DFT results

Crystal & Space group & Functional & N K-edge linear dichroism [Mb] & Bethe-Salpeter exciton binding energy E_b of the first N 1s absorption peak [eV] \\
\hline
MgGa2SiN4 & I-42m & BSE on r²SCAN & 0.64 & -1.1 \\